Calculated properties

compound	space group	theory	remark	net magnetic moment μ [Bohr magnetons per atom]
orthorhombic YOBr	Pmmn, No. 59	r²SCAN	-	0.00
zinc-blende AlAs	F-43m, No. 216	r²SCAN	-	0.00
trigonal Li5Ba3Zn4	P3m1, No. 156	r²SCAN	-	0.01
monoclinic ThZrCl8	C2, No. 5	r2SCAN+rVV10	-	0.00
trigonal SrMg2As2	P-3m1, No. 164	GGA-PBE	-	0.00
rhombohedral K2Hf(BO3)2	R-3m, No. 166	r²SCAN	-	0.00
Cs2RuO2Cl4	I4/mmm	GGA-PBE	-	0.00
tetragonal LiNbMoO6	P-42_1m, No. 113	r²SCAN	-	0.00
hexagonal Dy3CuSiSe7	P6_3, No. 173	r2SCANh	4f moments left out	0.00
tetragonal Li2PrZn4	I4/mmm, No. 139	r²SCAN	4f moments left out	0.00
orthorhombic Mg2SnO4	Cmmm, No. 65	r²SCAN	-	0.00
spinel-type Li2MoO4	-	r²SCAN	-	0.00
hexagonal Ti2CdN	P6_3/mmc, No. 194	r²SCAN	-	0.00
monoclinic RuP4	-	r²SCAN	-	0.00
monoclinic Mn5NbO12	C2/m, No. 12	r²SCAN	the magnetic order is undecided	0.00
hexagonal Ba3GeN3H	P-6m2, No. 187	HSE	-	0.00
cubic Hg3In	Pm-3m, No. 221	GGA-PBEsol	-	0.00
tetragonal FeTaO4	I4_1md, No. 109	r2SCAN+rVV10	-	0.00
hexagonal LiMg2Ir3	P-62m, No. 189	r²SCAN	-	0.00
orthorhombic K2Co3S4	Ibam, No. 72	r²SCAN	-	0.00
NbSe2Cl2	P-1	r2SCAN+rVV10	-	0.00
rhombohedral HgTiO3	R-3c, No. 167	r²SCAN	-	0.00
orthorhombic NaOH·4H2O	Imm2, No. 44	r2SCAN+rVV10	-	0.00
orthorhombic LiCaN	Pnma, No. 62	r²SCAN	-	0.00
trigonal Y3S2	P-3m1, No. 164	r²SCAN	-	0.18
trigonal Hf2AlGe2	P-3m1, No. 164	r²SCAN	-	0.00
rhombohedral Lu2S	R-3m, No. 166	r²SCAN	the magnetic order is undecided	0.06
monoclinic GeTa2Te4	C2/c, No. 15	r²SCAN	-	0.00
orthorhombic RaMnO(BO3)	Pnma, No. 62	r2SCAN+U+rVV10	the magnetic order is undecided	0.57
orthorhombic KAuSe	Cmcm, No. 63	HSE	-	0.00
orthorhombic OsPdAs4	Fdd2, No. 43	GGA-PBEsol	-	0.00
orthorhombic CaInBr3	Cmcm, No. 63	vdW-DF-cx	-	0.00